ZnCuPS4 (I-4, no. 82) by HSE06 hybrid DFT -> magnetic moment 0.0 μB/atom
Al2CuNi (P4/mmm, no. 123) by r2SCAN meta-GGA -> electronic density of states near the Fermi level (within about 0.4 eV) 0.229 states/eV per atom
BaCaTe2 (R-3m) by r²SCAN+rVV10 -> theoretical density 4.82 g/cm^3, signed distance to the hull of all other phases (positive above) 25 meV/atom, cohesive energy of the solid 4.36 eV per atom
AlIn2As3 (P-3m1, no. 164) by DFT (PBEsol) -> compression modulus 76 GPa
β-BiKSe2 by r2SCAN meta-GGA -> static εr 40
ScCuCl4 (P2/c, no. 13) by r²SCAN+D4 -> calculated smallest direct gap 1.75 eV
BaSb2S4 (C2/m, no. 12) by r²SCAN+rVV10 with independent particles and HSE06's gap, at long wavelengths -> long-wavelength birefringence in the independent-particle approximation 0.436, index of refraction n(λ → ∞) at the independent-particle level 3.12
K2FeO4 (dipotassium ferrate) (P-3m1, no. 164) by r²SCAN+U -> largest local moment 1.42 μB, μ0M 0.00 T, energetic preference for ferromagnetism over the lowest-lying alternative ordering -1 meV per magnetic atom